## hexagonal BN, point defect Asᵢ, growth conditions giving the lowest defect formation energy
r2SCAN+rVV10 with HSE06 band edges results
formation energy with the Fermi level at midgap: 5.78 eV

## Tb3CuSnS7 [P63], Cu vacancy, in the growth that favours it most
r2SCAN with HSE06 band edges results
formation energy with the Fermi level at midgap: 0.46 eV

## Cu₂In₂TeS₃ [C2, #5], point defect F_Te, growth conditions giving the lowest defect formation energy
r2SCAN with HSE06 band edges results
remark: further charges may be stable
formation energy with the Fermi level at midgap: 0.80 eV

## C9H10N4S2 [P-1], H vacancy, site 2i at 0.13 0.06 0.0, in equilibrium with the phases into which the crystal would decompose
r2SCAN+rVV10 with HSE06 band edges results
remark: further charges may be stable
formation energy with the Fermi level at midgap: 1.13 eV

## scheelite-type ScVO₄, point defect F_O, growth conditions giving the lowest defect formation energy
r2SCAN with HSE06 band edges results
remark: further charges may be stable
formation energy with the Fermi level at midgap: -0.01 eV

## Mg₂(BO₃)F [Pnma, #62], point defect V_O, Wyckoff position 4c at (0.03, 0.25, 0.86), growth conditions giving the defect its lowest formation energy
r2SCAN with HSE06 band edges results
remark: further charges may be stable
formation energy with the Fermi level at midgap: 1.97 eV

## wurtz-stannite Cu₂HgSiS₄, point defect Mg_Cu, growth conditions giving the lowest defect formation energy
r2SCAN with HSE06 band edges results
remark: further charges may be stable
formation energy with the Fermi level at midgap: 0.69 eV

## ullmannite-type BiIrSe, point defect N_Se, growth conditions giving the lowest defect formation energy
r2SCAN with HSE06 band edges results
formation energy with the Fermi level at midgap: 4.17 eV

## δ-GeS₂, point defect S_Ge, growth conditions giving the lowest defect formation energy
r2SCAN+rVV10 with HSE06 band edges results
formation energy with the Fermi level at midgap: 2.40 eV

## TiFeRuSi [F-43m], Ga on Si's site, in the growth that favours it most
r2SCAN with HSE06 band edges results
formation energy with the Fermi level at midgap: -0.30 eV

## ordered In₀.₁₂₅Ga₀.₈₇₅N [Cm, #8], point defect Ga_In, in equilibrium with the competing phases the host would decompose into
r2SCAN with HSE06 band edges results
remark: Its formation energy is below zero at every Fermi level, so either the crystal takes up this defect in bulk, or a competing phase that would limit it isn't listed
formation energy with the Fermi level at midgap: -0.55 eV

## Lu₂Ti₄O₁₁ [C2/c, #15], point defect Zr_Lu, growth conditions giving the lowest defect formation energy
r2SCAN with HSE06 band edges results
remark: further charges may be stable
formation energy with the Fermi level at midgap: -1.23 eV

## BaAgScS₃ [Pnma, #62], point defect Zr_Sc, growth conditions giving the lowest defect formation energy
r2SCAN with HSE06 band edges results
remark: further charges may be stable
formation energy with the Fermi level at midgap: 0.41 eV

## K₂TeO₃ [P3̄, #147], point defect Nd_Te, growth conditions giving the lowest defect formation energy
r2SCAN with HSE06 band edges results
remark: further charges may be stable
formation energy with the Fermi level at midgap: 2.56 eV

## CuPt-ordered InAs₀.₅P₀.₅ [R3m, #160], point defect V_In, 3a site (0, 0, 0), most favorable growth conditions for the defect
r2SCAN+rVV10 with HSE06 band edges results
remark: further charges may be stable
formation energy with the Fermi level at midgap: 2.18 eV

## rock-salt PbTe [Fm3̄m, #225], point defect Hᵢ, growth conditions giving the lowest defect formation energy
r2SCAN+rVV10 with HSE06 band edges results
formation energy with the Fermi level at midgap: 1.82 eV

## ZnZrNb2O8 [P2], Nd on Zn's site, in the growth that favours it most
r2SCAN with HSE06 band edges results
remark: further charges may be stable
formation energy with the Fermi level at midgap: -0.48 eV

## BaMgO2 [Cmcm], F on O's site, site 4c at 0 0.69 0.25, in the growth that favours it most
r2SCAN with HSE06 band edges results
formation energy with the Fermi level at midgap: -0.59 eV

## Si₂ON₂ [Cmc2₁, #36], point defect P_Si, growth conditions giving the lowest defect formation energy
r2SCAN with HSE06 band edges results
formation energy with the Fermi level at midgap: 1.27 eV

## Cs₃ZnH₅ [I4/mcm, #140], point defect Gd_Zn, in equilibrium with the competing phases the host would decompose into
r2SCAN with HSE06 band edges results
formation energy with the Fermi level at midgap: 2.29 eV

## Pb₂Ti₃O₈ [C2/m, #12], point defect F_O, Wyckoff 8j, (x, y, z) = (0.09, 0.23, 0.89), defect E_f minimized over growth conditions
r2SCAN+rVV10 with HSE06 band edges results
remark: further charges may be stable
formation energy with the Fermi level at midgap: -0.22 eV

## BaGeF₆ [R3̄m, #166], point defect Fᵢ, growth conditions giving the lowest defect formation energy
r2SCAN with HSE06 band edges results
formation energy with the Fermi level at midgap: 1.45 eV

## luzonite-type In₀.₇₅Ga₀.₂₅As [P4̄3m, #215], point defect Ga_In, growth conditions giving the lowest defect formation energy
r2SCAN+rVV10 with HSE06 band edges results
formation energy with the Fermi level at midgap: 0.07 eV

## Ag₂InGaSe₄ [I4̄, #82], point defect Ag_In, growth conditions giving the lowest defect formation energy
r2SCAN+rVV10 with HSE06 band edges results
remark: further charges may be stable
formation energy with the Fermi level at midgap: 0.96 eV